{"compound": "Au2MgGeS2Se2", "space_group": "No. 5", "method": "r2SCAN+D3(BJ)", "calculated lowest direct bandgap [eV]": 1.489}
{"compound": "pyrite-type platinum pernitride", "method": "r2SCAN meta-GGA", "ion-clamped dielectric constant": 17.8, "vibrational part of the static dielectric constant": 1.45, "refractive index (RI)": 4.21, "birefringence": 0.000, "sub-bandgap reflectance": 0.380, "optical polarizability [Å³ per formula unit]": 5.67}